DFT results

Within r2SCAN+U, Ba2V3O9 (space group P2_1) is found to have a unit cell volume (28 atoms) of 418.3 Å³.
CaAgI3 (space group C2/m) was studied in r2SCAN, where its volume of the conventional unit cell (40 atoms) equals 1629 Å³.
Within r2SCAN, Mg2ZnSb2 (space group P3m1) is found to have a cell volume of 123.2 Å³, a number of atoms in the cell of 5 and a volume per atom of 24.64 Å³.
Cu2PdBr4 (space group C2/m) was studied in r2SCAN+rVV10, where its unit cell volume (14 atoms) equals 333.8 Å³ and its volume per atom equals 23.84 Å³.
AgCuIn2 (space group P-6m2) was studied in PBEsol, where its volume of the unit cell (4 atoms) equals 74.61 Å³.
WMn4B5 (space group I41/a) was studied in r2SCAN, where its cell volume (Z = 8) equals 716.8 Å³.
Within r2SCAN+rVV10, Tl2SrUS4 (space group P2/m) is found to have a unit cell volume (Z = 1) of 221.6 Å³.
Cs2AuRhO4 (space group Amm2) was studied in r2SCAN, where its conventional cell volume (16 atoms) equals 392.8 Å³.